First-principles data

MnTiO4 [I-4m2] by r2SCAN+U shifted to the HSE06 gap -> zero-frequency electronic refractive index 2.62, ε∞ 6.86, refractive index n (λ = 589 nm) 3.01, Δn(λ → ∞) 0.265, birefringence at 589 nm 0.629, direct-transition absorption onset at α = 1 × 10⁴ cm⁻¹ 1.84 eV
InAlS2 [C2/c] by r2SCAN+rVV10 shifted to the HSE06 gap -> zero-frequency electronic refractive index 2.96, ε∞ 8.76, refractive index n (λ = 589 nm) 2.64, Δn(λ → ∞) 1.042, birefringence at 589 nm 0.282, direct-transition absorption onset at α = 1 × 10⁴ cm⁻¹ 1.17 eV
InAuTe₂ [Pccm] by r2SCAN+rVV10 shifted to the HSE06 gap -> zero-frequency electronic refractive index 3.05, ε∞ 9.28, refractive index n (λ = 589 nm) 3.60, Δn(λ → ∞) 0.248, birefringence at 589 nm 0.345, direct-transition absorption onset at α = 1 × 10⁴ cm⁻¹ 1.89 eV; vs experiment: InAuTe2 (chalcopyrite, I-42d): refractive index = 3.3 (film, at 650 nm)
Pd₃K₂S₄ [Fddd] by r2SCAN shifted to the HSE06 gap -> zero-frequency electronic refractive index 2.56, ε∞ 6.58, refractive index n (λ = 589 nm) 2.99, Δn(λ → ∞) 0.037, birefringence at 589 nm 0.368, direct-transition absorption onset at α = 1 × 10⁴ cm⁻¹ 2.30 eV
potassium lead chloride [P2₁/c] by r2SCAN+rVV10 shifted to the HSE06 gap -> zero-frequency electronic refractive index 2.02, ε∞ 4.09, refractive index n (λ = 589 nm) 2.09, Δn(λ → ∞) 0.016, birefringence at 589 nm 0.016, reciprocal dispersive power 23
MnP₄O₁₂ [P2₁] by r2SCAN+U shifted to the HSE06 gap -> zero-frequency electronic refractive index 1.71, ε∞ 2.94, refractive index n (λ = 589 nm) 1.77, Δn(λ → ∞) 0.107, birefringence at 589 nm 0.154, direct-transition absorption onset at α = 1 × 10⁴ cm⁻¹ 3.13 eV
Sr4F9 [I4/mmm] by r2SCAN shifted to the HSE06 gap -> zero-frequency electronic refractive index 1.78, ε∞ 3.17, refractive index n (λ = 589 nm) 2.05, Δn(λ → ∞) 0.480, birefringence at 589 nm 1.428, direct-transition absorption onset at α = 1 × 10⁴ cm⁻¹ 1.68 eV
C8H11BF4N6O2 [P-1] by r2SCAN+rVV10 shifted to the HSE06 gap -> zero-frequency electronic refractive index 1.70, ε∞ 2.89, refractive index n (λ = 589 nm) 1.74, Δn(λ → ∞) 0.453, birefringence at 589 nm 0.511, reciprocal dispersive power 23
CrRbH₂F₆ [C2/c] by r2SCAN+U+rVV10 shifted to the HSE06 gap -> zero-frequency electronic refractive index 1.44, ε∞ 2.06, refractive index n (λ = 589 nm) 1.44, Δn(λ → ∞) 0.052, birefringence at 589 nm 0.053, reciprocal dispersive power 78
Ni₁₅O₁₆ [R-3m] by r2SCAN+U shifted to the HSE06 gap -> zero-frequency electronic refractive index 2.36, ε∞ 5.56, refractive index n (λ = 589 nm) 2.59, Δn(λ → ∞) 0.224, birefringence at 589 nm 0.328, direct-transition absorption onset at α = 1 × 10⁴ cm⁻¹ 1.88 eV
ordered In₀.₅Al₀.₅BO₃ [R-3] by r2SCAN shifted to the HSE06 gap -> zero-frequency electronic refractive index 1.76, ε∞ 3.10, refractive index n (λ = 589 nm) 1.78, Δn(λ → ∞) 0.070, birefringence at 589 nm 0.073, reciprocal dispersive power 67
PbCs₂Br₆ [Fm-3m] by r2SCAN+rVV10 shifted to the HSE06 gap -> zero-frequency electronic refractive index 2.08, ε∞ 4.34, refractive index n (λ = 589 nm) 2.17, direct-transition absorption onset at α = 1 × 10⁴ cm⁻¹ 1.48 eV, calculated absorption onset energy minus bandgap 0.36 eV, direct-transition absorption onset at α = 10 × 10⁴ cm⁻¹ 2.31 eV
Al₂CaP₂ [P6₃/mmc] by r2SCAN shifted to the HSE06 gap -> zero-frequency electronic refractive index 2.97, ε∞ 8.80, refractive index n (λ = 589 nm) 3.36, Δn(λ → ∞) 0.083, birefringence at 589 nm 0.290, direct-transition absorption onset at α = 1 × 10⁴ cm⁻¹ 2.49 eV
C₂₄H₁₈Cl₂N₄O₂ [P-1] by r2SCAN+rVV10 shifted to the HSE06 gap -> zero-frequency electronic refractive index 2.11, ε∞ 4.44, refractive index n (λ = 589 nm) 2.66, Δn(λ → ∞) 0.973, birefringence at 589 nm 2.081, direct-transition absorption onset at α = 1 × 10⁴ cm⁻¹ 1.97 eV
ordered SrSe₀.₂S₀.₈ [C2/m] by r2SCAN+rVV10 shifted to the HSE06 gap -> zero-frequency electronic refractive index 2.10, ε∞ 4.40, refractive index n (λ = 589 nm) 2.18, Δn(λ → ∞) 0.001, birefringence at 589 nm 0.001, reciprocal dispersive power 18
AgK₂AsBr₆ [R-3] by r2SCAN+rVV10 shifted to the HSE06 gap -> zero-frequency electronic refractive index 2.32, ε∞ 5.37, refractive index n (λ = 589 nm) 2.60, Δn(λ → ∞) 0.000, birefringence at 589 nm 0.038, direct-transition absorption onset at α = 1 × 10⁴ cm⁻¹ 2.85 eV